Calculated properties

r²SCAN run on monoclinic HgBe3Br8 (Cc, monoclinic) finished: unit cell volume (48 atoms) = 2809 Å³, volume per atom = 58.53 Å³
PET-OMat-S (machine-learned potential) run on orthorhombic Ta3Mo5 (Imm2, orthorhombic) finished: unit-cell volume = 265.6 Å³, number of atoms in the cell = 16
rev-vdW-DF2 run on rhombohedral GeGa2Te4 (R-3m, rhombohedral) finished: volume of the unit cell (hexagonal axes) = 567.4 Å³, number of formula units Z = 3, volume per atom = 27.02 Å³
PBE run on hexagonal Y3Co8Sn4 (P63mc, hexagonal) finished: unit cell volume (Z = 2) = 511.8 Å³